Simulation summary

[a constant relaxation time in r²SCAN with spin-orbit coupling] KSe (#194), temperature: 600, doping: 21: n-type Seebeck coefficient S (CRTA, n = 10²¹ cm⁻³, T = 600 K) = -57 uV/K, Seebeck coefficient at 600 K and a hole concentration of 10²¹ cm⁻³ in the constant relaxation time approximation = 104 uV/K
[a constant relaxation time in r²SCAN] In2HfCl6 (#225), temperature: 600, doping: 21: n-type Seebeck coefficient S (CRTA, n = 10²¹ cm⁻³, T = 600 K) = -196 uV/K, Seebeck coefficient at 600 K and a hole concentration of 10²¹ cm⁻³ in the constant relaxation time approximation = 102 uV/K